{"compound": "AuBiS2", "space_group": "Amm2", "method": "vdW-DF-C09", "unit cell volume [Å³]": 173.2, "number of atoms in the cell": 8, "volume per atom [Å³]": 21.65}
{"compound": "NaSnSb", "space_group": "P63mc", "method": "r2SCAN+rVV10", "unit cell volume (Z = 2) [Å³]": 187.2}
{"compound": "Cu₂HOCl", "space_group": "#99", "method": "HSE06+D3(BJ)", "unit cell volume (Z = 1) [Å³]": 62.50}
{"compound": "Li₃SbSe₂S₂", "space_group": "#42", "method": "r2SCAN+D3(BJ)", "unit cell volume [Å³]": 734.3, "number of formula units Z": 4}
{"compound": "SrCl2", "space_group": "P-3m1", "method": "vdW-DF3-opt1", "unit cell volume (Z = 1) [Å³]": 91.58}
{"compound": "RbAuBr2", "space_group": "R-3m", "method": "r2SCAN+rVV10", "unit cell volume (hexagonal axes, 12 atoms) [Å³]": 573.7}
{"compound": "Mg₂Cd₂Se₃Te", "space_group": "#160", "method": "GGA-PBEsol", "unit cell volume (hexagonal axes) [Å³]": 687.4, "number of formula units Z": 3}
{"compound": "In₅AlAs₄Sb₂", "space_group": "#156", "method": "MS1", "unit cell volume (12 atoms) [Å³]": 357.9}